{"compound": "Cu₃TaSe₂S₂", "space_group": "Cmm2", "system": "calculated at 600 K", "method": "r²SCAN", "lattice thermal conductivity κL in the a direction [W/(m·K)]": 2.5, "lattice thermal conductivity along [010] [W/(m·K)]": 2.3, "lattice thermal conductivity κl in the c direction [W/(m·K)]": 2.3}
{"compound": "Al₅O₆(BO₃)", "space_group": "Cmc2₁", "system": "calculated at 600 K", "method": "r²SCAN", "lattice thermal conductivity (kL) [W/(m·K)]": 4.8, "isotopically pure lattice thermal conductivity [W/(m·K)]": 4.9, "lattice thermal conductivity of a polycrystal with 100 nm grains [W/(m·K)]": 3.8, "lattice thermal diffusivity [mm²/s]": 1.5, "heat capacity at constant volume (Cv) [MJ/(m³ K)]": 3.24, "anharmonic linewidth/frequency (heat-capacity-weighted, %)": 2.6}
{"compound": "Ba4Co6F19", "space_group": "C2", "system": "at 300 K", "method": "r2SCAN+U", "lattice thermal conductivity κL in the a direction [W/(m·K)]": 2.0, "lattice thermal conductivity along [010] [W/(m·K)]": 1.7, "lattice thermal conductivity κl in the c direction [W/(m·K)]": 2.0}
{"compound": "YWN₃", "space_group": "R3c", "system": "calculated at 600 K", "method": "r²SCAN", "lattice thermal conductivity κL in the a direction [W/(m·K)]": 4.4, "lattice thermal conductivity along [010] [W/(m·K)]": 4.4, "lattice thermal conductivity κl in the c direction [W/(m·K)]": 3.4}
{"compound": "tetragonal yttrium oxychloride", "space_group": "P4/nmm", "system": "calculated at 300 K", "method": "r²SCAN", "lattice thermal conductivity κL in the a direction [W/(m·K)]": 7.2, "lattice thermal conductivity along [010] [W/(m·K)]": 7.2, "lattice thermal conductivity κl in the c direction [W/(m·K)]": 1.7}
{"compound": "Ni₃PdO₆", "space_group": "R3", "system": "calculated at 600 K", "method": "r2SCAN+U", "lattice thermal conductivity κL in the a direction [W/(m·K)]": 9.2, "lattice thermal conductivity along [010] [W/(m·K)]": 9.2, "lattice thermal conductivity κl in the c direction [W/(m·K)]": 8.1}
{"compound": "HoIrGe2", "space_group": "Immm", "system": "at 300 K", "method": "r²SCAN", "remark": "metallic, and in good metals electrons carry most of the heat; the lattice part leaves out scattering by electrons, so may be too high", "lattice thermal conductivity κL in the a direction [W/(m·K)]": 5.2, "lattice thermal conductivity along [010] [W/(m·K)]": 5.5, "lattice thermal conductivity κl in the c direction [W/(m·K)]": 3.2}
{"compound": "ErZnAsO", "space_group": "P4/nmm", "system": "calculated at 600 K", "method": "r²SCAN", "lattice thermal conductivity (kL) [W/(m·K)]": 2.8, "isotopically pure lattice thermal conductivity [W/(m·K)]": 2.8, "lattice thermal conductivity of a polycrystal with 100 nm grains [W/(m·K)]": 2.3, "lattice thermal diffusivity [mm²/s]": 1.2, "heat capacity at constant volume (Cv) [MJ/(m³ K)]": 2.39, "anharmonic linewidth/frequency (heat-capacity-weighted, %)": 5.5}